We ran r2SCAN+rVV10 on cubic Y₂Ti₂O₇(110) covered by tetragonal BaTiO₃(110) and found that its interfacial work of separation is 1.30 J/m², its minimum atom–atom distance between film and substrate is 1.80 Å and its interface dipole Δ is 0.0329 eV.

We ran HSE06, as a correction to r2SCAN+rVV10 on the (0001) face of rhombohedral DyH₂I (R-3m) (remark: 4f levels left out) and found that its E_vac − E_VBM (HSE06) is 5.33 eV and its HSE06 electron affinity of the most stable surface is 3.07 eV.

When the (110) surface of Al2AsP (I-42d) (ending in Al2AsP over Al2AsP, from the bulk band edges) is calculated with r2SCAN, the surface ionization potential is 5.77 eV.

We ran r2SCAN on tetragonal Y₅As₄P (I4/m) and found that its lightness (L*) is 66, its a* (CIELAB colour) is 1, its colour coordinate b* is 0.00 and its CIE 1976 a,b chroma is 2.

When Pr7SiBr12 (R-3) is calculated with r2SCAN+rVV10, the plasma energy is 1.22 eV, the r.m.s. Fermi speed is 2.15 ×10⁵ m/s, the ρλ is 77.1 ×10⁻¹⁶ Ω m², the ωp,min is 1.17 eV, the largest principal plasma frequency is 1.24 eV and the figure of merit ρλ along the optimal transport axis is 74.3 ×10⁻¹⁶ Ω m².

When monoclinic C₁₅H₂₃NO (C2) is calculated with r2SCAN+rVV10, the mean Bader atomic volume of carbon is 9.5 Å³, the mean Bader atomic volume of hydrogen is 6.7 Å³, the mean Bader atomic volume of oxygen is 16.1 Å³ and the mean Bader atomic volume of nitrogen is 11.7 Å³.

We ran TASK on tetragonal Co₃Cu₅ (P4/mmm) and found that its electronic density of states near the Fermi level (within about 0.2 eV) is 0.588 states/eV per atom, its spin polarization around the Fermi energy is -56.56 % and its maximum site-projected spin moment is 1.948 μ_B.

We ran r2SCAN on Sc3CoIr2Sn3 (P-62m) and found that its dNN(Co–Sn) is 2.62 Å, its dNN(Ir–Sn) is 2.79 Å and its dNN(Sc–Ir) is 2.84 Å.

We ran r2SCAN+rVV10 with HSE06 band edges on the point defect N_Te in orthorhombic BaYCuTe₃ (Cmcm) (site 4c at 0 0.93 0.25) and found that its (-/0) level relative to the valence band maximum is 0.02 eV and its (-/0) level's depth below the conduction band minimum is 1.14 eV.

When Ce2Rh3Ge5 (Ibam) is calculated with r2SCAN, the occupation n_4s per Ge atom is 1.3, the centre of gravity of the occupied Ge 4s states with respect to the Fermi energy is -8.94 eV, the occupation n_4p per Ge atom is 2.6 and the centre of gravity of the occupied Ge 4p states with respect to the Fermi energy is -3.38 eV.

We ran r2SCAN + spin-orbit coupling on tetragonal Ga₂SbP (P-4m2) (remark: The undoped crystal's own electrons and holes change the coefficient by 10 μV/K or more up to 10¹⁸ per cm³ at 600 K and up to 10¹⁹ at 900 K, and the second set's often at heavier doping and lower temperature too. Those values, of which some even have their sign reversed, hang on the gap, and on giving electrons and holes the same relaxation time. r2SCAN usually makes a gap too narrow. HSE06 gives these bands a gap of 0.68 eV) and found that its thermopower S (undoped, T = 300 K) is -227 uV/K, its thermopower S (undoped, T = 600 K) is -149 uV/K and its thermopower S (undoped, T = 900 K) is -106 uV/K.

When HgCd4Se5 (P3m1) is calculated with r2SCAN+rVV10, the average electron effective mass is 0.08 m₀.

When tetragonal TaRu₂Zn (P4/mmm) is calculated with r2SCAN, the dNN(Ru–Zn) is 2.66 Å and the dNN(Ta–Ru) is 2.66 Å.

We ran PBEsol on tetragonal NdTeCl (P4/nmm) and found that its a-axis length is 4.408 Å, its c-axis length is 8.047 Å, its volumetric mass density is 6.526 g cm⁻³, its average distance from each atom to its closest neighbor is 3.012 Å and its mean separation ⟨d⟩ between neodymium and its 9 closest neighbors is 3.110 Å.

When monoclinic Nb₂Se (C2/m) is calculated with r2SCAN+rVV10, the theoretical VBM–CBM gap is 0.00 eV.

When YMnO4 (I41/amd) is calculated with r2SCAN+U, the energy above the ground-state hull is 133 meV per atom and the volumetric mass density is 4.40 g cm⁻³.

We ran r2SCAN on orthorhombic Ag₃VF₈ (C222) and found that its electric field gradient (EFG) Vzz at vanadium nuclei is 4.21 ×10²¹ V/m², its V quadrupolar asymmetry parameter ηQ is 0.36, its magnitude of e²qQ/h at the V site is 5.29 MHz and its highest-frequency V NQR line is 1.12 MHz.

We ran r2SCAN on Y3RuZn (Fmmm) and found that its plasma energy is 3.04 eV, its r.m.s. Fermi speed is 3.37 ×10⁵ m/s, its ρλ is 19.4 ×10⁻¹⁶ Ω m², its ωp,min is 2.67 eV, its largest principal plasma frequency is 3.37 eV and its figure of merit ρλ along the optimal transport axis is 17.0 ×10⁻¹⁶ Ω m².

We ran HSE12 on the (010) surface of BaI4 (P-1) (15.7 Å film) and found that its theoretical direct band gap is 2.566 eV.

When monoclinic BaPd₆O₁₂ (C2/m) is calculated with HSE06, the theoretical single-spin-channel band gap is 2.10 eV.

When trigonal Nd₂Cd₆S₉ (P-31m) (gap: G0W0, wavelength: 193, period: 100, width: 30, height: 150) is calculated with Meep, on r2SCAN with the gap of G0W0@r2SCAN, the 193 nm extinction ratio as a wire-grid polarizer is 41.0 dB and the WGP transmittance at 193 nm is 26 %.

We ran r2SCAN on orthorhombic Cs₁₁K₃ (Immm) and found that its E_coh is 0.69 eV atom⁻¹ and its volumetric mass density is 1.65 g cm⁻³.

When a chemically disordered alloy of ZnGa₁.₂₅Al₀.₇₅O₄ (Fd-3m) is calculated with r2SCAN, the enthalpy of mixing is 5.5 meV per atom, the regular solution parameter Ω is 0.082 eV per shared site, the volumetric mass density is 5.63 g cm⁻³ and the excess volume relative to Vegard's law is 0.0 %.

We ran r2SCAN on triclinic Mg₂S₂Cl₃ (P-1) and found that its E_form is -1.55 eV atom⁻¹.